First-principles data

tetragonal Cu-Zn compound Cu4Zn (space group I4/m) by r²SCAN → elastic stiffness constant C16 -32.9 GPa